When C22H18CuN10O14S4 (space group P-1, no. 2) is calculated with r²SCAN+rVV10, the energy above hull (E_hull) is 519 meV per atom, the cohesive energy Ec is 4.68 eV atom⁻¹ and the D_calc is 1.88 g/cm³.
When C18H34MgN4O14 (space group P-1, no. 2) is calculated with r²SCAN+rVV10, the energy above hull (E_hull) is 88 meV per atom, the cohesive energy Ec is 4.59 eV atom⁻¹ and the D_calc is 1.49 g/cm³.